formula & space group & system & theory & remark & result \\
\hline
KYO2 & R-3m & (10-11) surface, ending in half a plane of K over O, from the bulk band edges & HSE06 & - & surface electron affinity -1.14 eV \\
CaBi2PdO6 & R3 & (10-14) surface, ending in O over O, O and 2 Bi, from the bulk band edges & r2SCAN & - & surface electron affinity 4.60 eV \\
ordered PbS0.2Te0.8 & C2/m & (010) slab, thickness t = 6.7 Å & r2SCAN & - & surface electron affinity 4.27 eV \\
B5P2AsSb2 & C2 & (100) slab, thickness t = 11.5 Å & HSE06 & - & surface electron affinity 4.26 eV \\
Ni2Te3O8 & C2/c & (001) surface, ending in O over Te, from the bulk band edges & HSE06 & - & surface electron affinity 2.01 eV \\
RbGd2CuS4 & Cmcm & (001) surface, ending in half a plane of RbCuS over S, from the bulk band edges & HSE06 & - & surface electron affinity 3.10 eV \\
Ca4MgSe5 & R-3m & (10-17) surface, ending in half a plane of Mg over Se, from the bulk band edges & HSE06 & - & surface electron affinity 2.22 eV \\
C16H14N2O4Pb & C2/c & (010) slab, outermost layer 2 O, subsurface 2 H, from the bulk band edges & r2SCAN+rVV10 & - & surface electron affinity 4.05 eV \\
NaAgF4 & I4/mcm & (100) slab, outermost layer 2 F, subsurface NaAg, from the bulk band edges & HSE06 & - & surface electron affinity 6.83 eV \\
VSe2H & - & two-dimensional structure & r2SCAN & - & electron affinity 4.37 eV \\
Li5NbO5 & C2/m & (110) slab, outermost layer half a plane of O, subsurface 2 Li, from the bulk band edges & HSE06 & - & surface electron affinity 1.99 eV \\
Sc2AlF9 & P-3m1 & (10-10) slab, outermost layer half a plane of F, subsurface AlF, from the bulk band edges & HSE06 & - & surface electron affinity 3.78 eV \\
MgBeSn2As4 & I-4 & (110) slab, outermost layer BeSnAs2, subsurface As, from the bulk band edges & r2SCAN+rVV10 & - & surface electron affinity 4.48 eV \\
PtSSe & Cm & sheet, 1 layer & HISS & doubtful: this k-mesh is coarse for a metal & surface electron affinity 4.65 eV \\
9R-barium manganite & R-3m & (10-11) slab, outermost layer Ba, subsurface O, from the bulk band edges & HSE06 & - & surface electron affinity 2.26 eV \\
FePdTeO6 & P4_2nm & (100) slab, outermost layer O, subsurface 2 O, from the bulk band edges & r2SCAN & - & surface electron affinity 6.61 eV \\